First-principles data

Within DFT (r2SCAN), Ge1 Se1 Te3 Zr1 in P21/m is found to have a hole mass anisotropy ratio m*_max/m*_min in the layer plane of 51.0 and a m_h* (lightest in-plane direction) of 0.18 m_0.